Computed values

## Ca2 Ir1 Pd1 Zn1 (space group Cm, monoclinic)
PET-OMAD-S (machine-learned potential) results
unit cell volume (Z = 2): 200.9 Å³

## Ba2 Be1 O5 Sr2 (space group Immm, orthorhombic)
DFT-r2SCAN results
unit-cell volume: 655.2 Å³
number of formula units Z: 4
volume per atom: 16.38 Å³

## Pt1 S2 Se6 W3 (space group P3m1, trigonal)
PBE+D3(BJ) results
volume of the unit cell: 232.2 Å³
number of atoms in the cell: 12
volume per atom: 19.35 Å³

## Nb1 O4 Ru1 (space group Cmmm, orthorhombic)
DFT-PBE results
volume of the conventional unit cell: 137.5 Å³
number of formula units Z: 2

## Sr2BC2N2(CN) (space group R3m)
DFT-r2SCAN results
cell volume V (hexagonal axes, Z = 3): 446.9 Å³
volume per atom: 16.55 Å³

## C16H12Cl2CuN2O6 (space group P-1, triclinic)
r2SCAN+rVV10 results
conventional cell volume: 794.0 Å³
number of formula units Z: 2
volume per atom: 10.18 Å³

## Ba1 K2 O5 Os1 (space group Immm, orthorhombic)
DFT-r2SCAN results
unit cell volume: 286.9 Å³
number of formula units Z: 2

## H1 I1 Na2 O1 (space group Pnma, orthorhombic)
DFT-PBE results
volume of the unit cell (20 atoms): 561.8 Å³

## Al3 Cu1 La2 (space group P3m1, trigonal)
DFT-PBEsol results
volume of the unit cell (6 atoms): 137.4 Å³

## B1 Nb2 Sb1 (space group P63/mmc, hexagonal)
DFT (LDA) results
volume of the unit cell (Z = 2): 126.5 Å³

## As1 Au1 Sr2 (space group R3m, rhombohedral)
MACE-MPA-0 (machine-learned potential) results
volume of the unit cell (hexagonal axes): 397.2 Å³
number of formula units Z: 3

## Co2 Ge1 Hf1 (space group P63/mmc, hexagonal)
DFT-r2SCAN results
unit cell volume (Z = 2): 113.5 Å³

## N3 Sc2 Zr1 (space group Immm, orthorhombic)
r2SCAN+D3(BJ) results
unit cell volume: 137.4 Å³
number of atoms in the cell: 12

## As1 Ba4 Bi1 O1 (space group I4mm, tetragonal)
DFT-r2SCAN results
cell volume V (Z = 2): 500.5 Å³
volume per atom: 35.75 Å³

## Ag2 Cu1 In1 Se4 (space group I-42m, tetragonal)
DFT-PBEsol results
conventional cell volume (Z = 2): 352.8 Å³

## Li2 Te3 Ti1 (space group C2/m, monoclinic)
DFT-r2SCAN results
unit cell volume (24 atoms): 592.3 Å³

## Ba1 Lu2 S4 (space group P2/m, monoclinic)
DFT-r2SCAN results
conventional cell volume (7 atoms): 194.0 Å³

## As1 Ba1 I1 Pb1 (space group Pmm2, orthorhombic)
DFT-PBE results
cell volume (4 atoms): 205.3 Å³

## In2 Ir3 Sc1 Zr1 (space group Pm, monoclinic)
DFT-r2SCAN results
unit cell volume: 262.2 Å³
number of formula units Z: 2
volume per atom: 18.73 Å³

## CuMnRuO6 (space group P-31c)
r2SCAN+U results
unit-cell volume: 178.4 Å³
number of formula units Z: 2

## CsNaPtAs2 (space group Cmcm)
DFT-r2SCAN results
unit cell volume: 551.5 Å³
number of formula units Z: 4

## Cs1 Mg1 Rb1 Se2 (space group I-4m2, tetragonal)
DFT (LDA) results
unit-cell volume: 340.5 Å³
number of formula units Z: 2

## Mo1 S1 Te1 (space group P63mc, hexagonal)
DFT (LDA) results
volume of the unit cell (Z = 2): 120.5 Å³
volume per atom: 20.08 Å³

## GeSn3S5Se3 (space group Pm)
PET-MAD-S 1.6+D3(BJ) (machine-learned potential) results
cell volume: 278.2 Å³
number of formula units Z: 1